First-principles data

Within rVV10, orthorhombic CBr2Se4 in Pna21, No. 33 is found to have a unit cell volume (Z = 4) of 755.4 Å³ and a volume per atom of 26.98 Å³.

TiGeO4 in P63mc was studied in GGA-PBEsol, where its unit cell volume equals 271.6 Å³, its number of atoms in the cell equals 12 and its volume per atom equals 22.63 Å³.